* La2NiSnO6 in P21/c: r2SCAN+U isochoric molar heat capacity at 50 K 36 J/(mol K), isochoric molar heat capacity at 100 K 93 J/(mol K), isochoric molar heat capacity at 200 K 168 J/(mol K), isochoric molar heat capacity at 298 K 204 J/(mol K), isochoric molar heat capacity at 600 K 236 J/(mol K), isochoric molar heat capacity at 1000 K 244 J/(mol K)
* MnIr4CuGa2 in P4/mmm: DFT (r2SCAN) energy above hull (E_hull) 23 meV per atom, E_coh 5.51 eV per atom, density of states at the Fermi energy 0.44 per eV per atom, bare electronic specific heat coefficient γ 8.24 mJ/(mol K²), crystallographic density D_x 15.74 g/cm3, DFT+SOC formation energy -0.328 eV per atom